Task: estimate the DFT (r2SCAN) result for alpha-NaAlO2 (space group R-3m) (at 300 K).
Answer: lattice thermal conductivity 23 W/(m K), isotopically pure lattice thermal conductivity 23 W/(m K), lattice thermal conductivity in 100 nm grains 17 W/(m K), lattice thermal diffusivity 7.2 mm²/s, isochoric heat capacity 3.17 MJ/(m³ K) and heat capacity weighted anharmonic linewidth percent of frequency 1.1

Q: What does r2SCAN+U give for Rb4Fe2O5 (space group C2/c) (at 300 K)?
A: The lattice thermal conductivity is 0.91 W/(m K), the isotopically pure lattice thermal conductivity is 0.91 W/(m K), the lattice thermal conductivity in 100 nm grains is 0.83 W/(m K), the lattice thermal diffusivity is 0.51 mm²/s, the isochoric heat capacity is 1.80 MJ/(m³ K) and the heat capacity weighted anharmonic linewidth percent of frequency is 7.0.

Q: What does DFT (r2SCAN) give for ZnKP (space group P63/mmc) (300 K)?
A: The lattice thermal conductivity (a) is 8.3 W/(m K), the lattice thermal conductivity (b) is 8.3 W/(m K) and the lattice thermal conductivity (c) is 2.6 W/(m K).

Task: estimate the DFT (r2SCAN) result for Al2Ca3N4 (space group C2/c) (600 K).
Answer: lattice thermal conductivity 3.1 W/(m K), isotopically pure lattice thermal conductivity 3.1 W/(m K), lattice thermal conductivity in 100 nm grains 2.7 W/(m K), lattice thermal diffusivity 1.1 mm²/s, isochoric heat capacity 2.88 MJ/(m³ K) and heat capacity weighted anharmonic linewidth percent of frequency 3.8

Task: estimate the DFT (r2SCAN) result for CaAlSiO5H (space group P212121) (600 K).
Answer: lattice thermal conductivity 4.3 W/(m K), isotopically pure lattice thermal conductivity 4.3 W/(m K), lattice thermal conductivity in 100 nm grains 3.6 W/(m K), lattice thermal diffusivity 1.2 mm²/s, isochoric heat capacity 3.62 MJ/(m³ K) and heat capacity weighted anharmonic linewidth percent of frequency 3.1

Task: estimate the DFT (r2SCAN) result for BiB2O5H (space group P31) (300 K).
Answer: lattice thermal conductivity (a) 0.99 W/(m K), lattice thermal conductivity (b) 0.99 W/(m K) and lattice thermal conductivity (c) 1.9 W/(m K)

Task: estimate the DFT (r2SCAN) result for Sr3BiAlO6 (space group P21/c) (at 300 K).
Answer: lattice thermal conductivity (a) 3.8 W/(m K), lattice thermal conductivity (b) 2.7 W/(m K) and lattice thermal conductivity (c) 3.9 W/(m K)

Task: estimate the r2SCAN+U result for RbCrS2O8 (space group P-3) (600 K).
Answer: lattice thermal conductivity (c) 0.68 W/(m K)

Q: What does DFT (r2SCAN) give for orthorhombic antiperovskite Ca3PN (600 K)?
A: The lattice thermal conductivity (a) is 1.7 W/(m K), the lattice thermal conductivity (b) is 2.0 W/(m K) and the lattice thermal conductivity (c) is 1.9 W/(m K).

Q: What does DFT (r2SCAN) give for Tb3NS3 (space group Pnma) (600 K)?
A: The lattice thermal conductivity (a) is 1.0 W/(m K), the lattice thermal conductivity (b) is 2.3 W/(m K) and the lattice thermal conductivity (c) is 0.78 W/(m K).

Task: estimate the DFT (r2SCAN) result for SrMnSbF (space group P4/nmm) (at 300 K).
Answer: lattice thermal conductivity (a) 4.4 W/(m K), lattice thermal conductivity (b) 4.4 W/(m K) and lattice thermal conductivity (c) 3.0 W/(m K)

Task: estimate the r2SCAN+rVV10 result for Al2GaBiS6 (space group C2/c) (300 K).
Answer: lattice thermal conductivity (a) 0.74 W/(m K), lattice thermal conductivity (b) 1.2 W/(m K) and lattice thermal conductivity (c) 2.0 W/(m K)